formula, space group, method, result
PdPt3S4, #47, HSEsol, unit cell volume (8 atoms) 145.6 Å³
Zn2Hg3Te5, #119, PET-OMAD-S+D3(BJ) (machine-learned potential), unit cell volume 613.1 Å³; number of formula units Z 2
Lu4ScIn5, #123, r2SCAN, cell volume (Z = 1) 242.3 Å³; volume per atom 24.23 Å³
Sn4TeS3Se4, #156, r²SCAN+D3(BJ), unit-cell volume 312.6 Å³; number of formula units Z 1
MnHfTi4N5, #129, PBEsol, cell volume 217.4 Å³; number of atoms in the cell 22
Li3P, #223, r2SCAN, conventional cell volume (8 atoms) 106.5 Å³
LaPtAuSn2, P21/m, r2SCAN, cell volume (Z = 2) 234.3 Å³
GaAl2N3, #139, PBEsol, conventional cell volume 104.1 Å³; number of formula units Z 2
MgMnTa2Se6, #166, r²SCAN+rVV10, volume of the unit cell (hexagonal axes) 615.9 Å³; number of formula units Z 3
Ga5AlP6, #21, PBEsol+D3(BJ), unit cell volume (Z = 2) 482.7 Å³
PtAu4Cu5, #123, r2SCAN, cell volume 142.9 Å³; number of atoms in the cell 10
BaSc2ZrO6, #123, r2SCAN, volume of the conventional unit cell 129.8 Å³; number of atoms in the cell 10
Rh6IrPt, #123, SevenNet-l3i5 (machine-learned potential), cell volume (8 atoms) 116.1 Å³
Li14Mn2O9, #147, HISS, volume of the conventional unit cell (Z = 1) 231.1 Å³
Ta3NbCo12, #229, r2SCAN, unit cell volume 373.7 Å³; number of formula units Z 2
Mo4N3, I4/mmm, AM05, volume of the conventional unit cell (Z = 2) 149.7 Å³
CdSnCuO3, #25, PBEsol, cell volume 207.3 Å³; number of formula units Z 2
PdNiGe2, #31, PET-OMat-S (machine-learned potential), cell volume V (8 atoms) 121.8 Å³
Y4BiTe3, #139, r²SCAN+rVV10, unit cell volume 471.4 Å³; number of formula units Z 2
Cs2ZrF4Br2, #123, PBEsol, unit cell volume 228.5 Å³; number of atoms in the cell 9
NiFe5O8, #166, r2SCAN, volume of the conventional unit cell (hexagonal axes) 433.9 Å³; number of formula units Z 3; volume per atom 10.33 Å³
NaCr2S4, #10, r2SCAN, unit cell volume 138.8 Å³; number of formula units Z 1
YSc3Ge8, #21, HSE06, unit-cell volume 484.2 Å³; number of formula units Z 2
SiSe2, #5, r2SCAN, cell volume (24 atoms) 747.8 Å³; volume per atom 31.16 Å³